Formula, Symmetry, Functional, Remark, Result
WMo2Se4S2, P3m1, r²SCAN+D4, -, net magnetic moment per formula unit 0.00 μB
Co3C2, Pnma, DFT-r2SCAN, -, magnetic moment per formula unit 0.00 μB
diiron carbide, "Pnnm, #58", DFT-r2SCAN, the magnetic order is undecided, total spin moment per formula unit 3.8 μB
CuAl(PO₄)F, "P1̄, #2", DFT-r2SCAN, -, net magnetic moment per formula unit 0.00 μB
VCu₇, "Fm3̄m, #225", DFT-PBEsol, another spin order may be lower, magnetic moment 2.83 μB per formula unit
Nb2B5, C2/m, DFT-PBE, -, net magnetic moment 0.00 μB/formula unit
Y2Ti3O9, P-3c1, DFT-r2SCAN, -, magnetic moment 0.00 μB per formula unit
VSbO₅, "Cc, #9", r²SCAN+U, -, total magnetic moment 0.00 μB per formula unit
Mg₇Ag, "C2/m, #12", DFT-r2SCAN, -, net moment 0.00 μB per formula unit
LiTl₂TiCl₆, "P3̄m1, #164", DFT (LDA), another spin order may be lower, magnetic moment per formula unit 1.0 μB
CsKUBr₆, "F4̄3m, #216", PBEsol+U+SOC, another spin order may be lower, net moment 1.54 μB per formula unit
MoAs₂Se, "P1̄, #2", DFT-r2SCAN, -, net magnetic moment 0.00 μB per formula unit
InGa3As4, I-42m, DFT-r2SCAN, -, total magnetic moment 0.00 μB/formula unit
cesium arsenic bromide, "P3̄m1, #164", r²SCANh, -, total magnetic moment 0.00 μB/formula unit
tetragonal CeC2, I4/mmm, DFT-r2SCAN, -, net magnetic moment 0.00 μB per formula unit
TiCd, "P4/nmm, #129", DFT-PBEsol, -, total spin moment 0.00 μB/formula unit
ScCrI₆, "R3, #146", r²SCAN+rVV10, -, magnetic moment 3.00 μB per formula unit
CaMgVI6, P312, DSH, another spin order may be lower, magnetic moment per formula unit 3.00 μB
HfVSi, "P6̄2m, #189", DFT (LDA), -, magnetic moment 0.42 μB per formula unit
epsilon-ditungsten carbide, -, DFT-r2SCAN, -, total magnetic moment 0.00 μB/formula unit
Ag₂BeGeSe₄, "I4̄, #82", r²SCANh, -, net magnetic moment 0.00 μB/formula unit
CuNb2O6, P42/mnm, TASK, -, total magnetic moment per formula unit 1.00 μB
Ce₃In, "Pm3̄m, #221", DFT-PBE, -, net moment per formula unit 2.00 μB
plutonium hexaboride, "Pm3̄m, #221", DFT-PBE, -, total spin moment 0.00 μB per formula unit